First-principles data

- Cs₂CeCu₂Se₄ in C2/m: r2SCAN+rVV10 mean Bader charge (Cs) 0.77 e, mean Bader charge (Ce) 1.81 e, mean Bader charge (Cu) 0.38 e, mean Bader charge (Se) -1.03 e
- CaLa₄Si₃O₁₃(101̄0) surface in P6₃, O termination above O and SiO, from the bulk band edges: HSE06 hybrid DFT surface ionization energy 7.72 eV
- La3Te2S2 in C2/m: r2SCAN+rVV10 absorption of a small sphere in water (400 to 700 nm) 4.0 μm²/μm³, absorption of a small sphere in water (700 to 1350 nm) 7.8 μm²/μm³
- Ag4HgGe2S7 in Cc: r2SCANh computed least direct gap 1.64 eV, computed band gap with spin-orbit coupling 1.57 eV, density 5.24 g/cm³, energy above competing phases 1 meV/atom; vs measured: density 5.321 g/cm³ (monoclinic, calculated from X-ray cell)